r2SCAN gives Pd2CuRb3F9 (space group No. 12) a minimum copper–fluorine bond distance d_min of 1.93 Å, a minimum palladium–fluorine bond distance d_min of 2.12 Å and a minimum rubidium–fluorine bond distance d_min of 2.90 Å.
r2SCAN+rVV10 predicts that LuNaO2 (space group No. 166) has a ρ_calc of 7.41 g/cc, a formation energy ΔE_cp relative to the most competing phases of -144 meV per atom and a cohesive energy of 5.97 eV per atom.
r2SCAN+U predicts that Cu2LuLiF8 (space group No. 97) has a formation energy of -2.92 eV per atom.
r2SCAN predicts that GaGeO3 (space group No. 162) has a static dielectric constant κ of 9.1.